Simulation summary

Crystal  Space group  System  Theory  Result
Ba1 Cu1 Mg4  No. 51  -  DFT-r2SCAN  ratio of absorption cross-section to particle volume for a small sphere suspended in water at wavelengths of 400 to 700 nm 19 μm²/μm³; ratio of absorption cross-section to particle volume for a small sphere suspended in water at wavelengths of 700 to 1350 nm 4.6 μm²/μm³
(110)-oriented B1 Ni1 surface  No. 141  slab thickness = 4.1 Å  TM  workfunction 5.33 eV
Ta4GeSi  I422  -  PET-OMat-S (machine-learned potential)  lowest ω_opt(Γ) (< 0 if imaginary) 96.65 1/cm
(102)-oriented Fe1 Si1 Ti1 surface  No. 38  terminated by 2 Si, with 2 Ti beneath  DFT-r2SCAN  workfunction 4.56 eV